Computed values

Ca3BiVO7 (I4mm, tetragonal)
functional: MACE-MPA-0 (machine-learned potential)
volume of the unit cell: 343.3 Å³
number of atoms in the cell: 24

Y2RuZnC (P4/mmm, tetragonal)
functional: DFT (PBEsol)
unit cell volume: 92.25 Å³
number of formula units Z: 1

GaAlN2 (R-3m, rhombohedral)
functional: DFT (PBE)
conventional cell volume (hexagonal axes): 109.1 Å³
number of formula units Z: 3
volume per atom: 9.090 Å³

hafnium orthosilicate (Cmmm, orthorhombic)
functional: DFT (LDA)
conventional cell volume (Z = 2): 117.2 Å³
volume per atom: 9.767 Å³

barium iridium trioxide (P6_3/mmc, hexagonal)
functional: PET-OMAD-S (machine-learned potential)
unit cell volume: 143.3 Å³
number of formula units Z: 2
volume per atom: 14.33 Å³

rocksalt thallous bromide (Fm-3m, cubic)
functional: PBEsol+SOC
conventional cell volume: 279.9 Å³
number of formula units Z: 4
volume per atom: 34.99 Å³

perovskite Ti3AlC
functional: PET-OMat-S (machine-learned potential)
cell volume V (5 atoms): 72.97 Å³

InGa5P3Bi3 (P3m1, trigonal)
functional: MACE-MPA-0 (machine-learned potential)
conventional cell volume (Z = 1): 332.8 Å³
volume per atom: 27.74 Å³

cubic lead hafnium oxide
functional: TPSS
unit-cell volume (Z = 1): 70.30 Å³

Pb2TlNbO6 (Amm2)
functional: DFT (LDA)
unit-cell volume: 293.9 Å³
number of formula units Z: 2

Ni5In2Sn (Cmmm, orthorhombic)
functional: PET-OMat-S (machine-learned potential)
unit-cell volume: 230.3 Å³
number of formula units Z: 2

indium(III) fluoride (R-3c, rhombohedral)
functional: CHGNet 0.3.0 (machine-learned potential)
unit cell volume (hexagonal axes): 364.0 Å³
number of formula units Z: 6

Ca2H3NO6 (P-62m, hexagonal)
functional: DFT (PBEsol)
cell volume V (12 atoms): 114.2 Å³

InAl4PSb4 (I-4, tetragonal)
functional: PET-MAD-S 1.6 (machine-learned potential)
cell volume: 565.6 Å³
number of formula units Z: 2

HfPt2S6 (R-3, rhombohedral)
functional: rev-vdW-DF2
unit-cell volume (hexagonal axes, Z = 3): 547.6 Å³

PbHfSi3O9 (P-6c2)
functional: DFT (PBEsol)
unit cell volume (Z = 2): 382.2 Å³